First-principles data

1. LuPdCd (space group P-62m): a learned potential, harmonic, at constant volume, on a structure that the potential relaxed and DFT didn't MLIP harmonic C_V(298 K) 73.2 J/(mol K)
2. Ni3NaO6 (space group C2/m, #12): a learned potential, harmonic, at constant volume, on a structure that the potential relaxed and DFT didn't MLIP harmonic C_V(298 K) 175 J/(mol K)
3. perovskite NiLiH3: a learned potential, harmonic, at constant volume, on a structure that the potential relaxed and DFT didn't MLIP harmonic C_V(298 K) 69.0 J/(mol K)
4. AlGa3 (space group Cm, #8): a learned potential, harmonic, at constant volume, on a structure that the potential relaxed and DFT didn't MLIP harmonic C_V(298 K) 94.4 J/(mol K)
5. Ca4KB3O9 (space group Amm2, #38): a learned potential, harmonic, at constant volume, on a structure that the potential relaxed and DFT didn't MLIP harmonic C_V(298 K) 291 J/(mol K)
6. Li2ScRhSi2 (space group P-1): a learned potential, harmonic, at constant volume, on a structure that the potential relaxed and DFT didn't MLIP harmonic C_V(298 K) 129.0 J/(mol K)
7. TlUVO6 (space group P21/c): PET-OMat, harmonic, at constant volume, on a structure that the potential relaxed and DFT didn't MLIP harmonic C_V(298 K) 178.2 J/(mol K)
8. PtRe3Hf9Si (space group P63/mmc, #194), element: Si: PET-MAD, harmonic, at constant volume, on a structure that the potential relaxed and DFT didn't MLIP harmonic C_V(298 K) 335 J/(mol K)
9. LiBF4 (space group Pmn21, #31): a learned potential, harmonic, at constant volume, on a structure that the potential relaxed and DFT didn't MLIP harmonic C_V(298 K) 103.2 J/(mol K)
10. InCaCsSe3 (space group Cmcm, #63), element: Cs: a learned potential, harmonic, at constant volume, on a structure that the potential relaxed and DFT didn't MLIP harmonic C_V(298 K) 144.0 J/(mol K)
11. Na2CuAu3 (space group R-3m): PET-OMAD, harmonic, at constant volume, on a structure that the potential relaxed and DFT didn't MLIP harmonic C_V(298 K) 144.6 J/(mol K)
12. Mn2Ba2O5 (space group I4/mmm, #139): PET-OMat, harmonic, at constant volume, on a structure that the potential relaxed and DFT didn't MLIP harmonic C_V(298 K) 199.8 J/(mol K)
13. TaRu2Ge (space group C2/m, #12): a learned potential, harmonic, at constant volume, on a structure that the potential relaxed and DFT didn't MLIP harmonic C_V(298 K) 94.0 J/(mol K)
14. TlGe2SbSe6 (space group P1, #1), element: Tl: a learned potential, harmonic, at constant volume, on a structure that the potential relaxed and DFT didn't MLIP harmonic C_V(298 K) 237 J/(mol K)
15. VBeRbS4 (space group I-4, #82): a learned potential, harmonic, at constant volume, on a structure that the potential relaxed and DFT didn't MLIP harmonic C_V(298 K) 148.4 J/(mol K)
16. Bi2In3 (space group P-3m1, #164): a learned potential, harmonic, at constant volume, on a structure that the potential relaxed and DFT didn't MLIP harmonic C_V(298 K) 123.5 J/(mol K)